DFT results

MnPS3 (space group C2/m), Mn 2p core level, reference: ferromagnetic MnP, in space group 62 by r²SCAN -> initial-state CLS -1.28 eV
RbBBr₄ (space group Cmcm) by r2SCAN+rVV10 -> hole effective mass along a 5.0 m_0, mh* along b 6.7 m_0, effective hole mass along the crystallographic c axis 9.1 m_0
LaMgNi2Ga2 (space group P-3m1) by r²SCAN -> second-order elastic constant C11 168 GPa, second-order elastic constant C12 63.8 GPa, second-order elastic constant C13 49.8 GPa, second-order elastic constant C33 143 GPa, second-order elastic constant C44 37.6 GPa, second-order elastic constant C14 23.4 GPa
YAgTeSe (space group Cmm2) by r2SCAN+rVV10 -> phonon contribution to the Helmholtz free energy (T = 50 K) 19 meV per atom, phonon contribution to the Helmholtz free energy (T = 100 K) 11 meV per atom, phonon contribution to the Helmholtz free energy (T = 200 K) -18 meV per atom, phonon contribution to the Helmholtz free energy (T = 298 K) -59 meV per atom, phonon contribution to the Helmholtz free energy (T = 600 K) -229 meV per atom, phonon contribution to the Helmholtz free energy (T = 1000 K) -514 meV per atom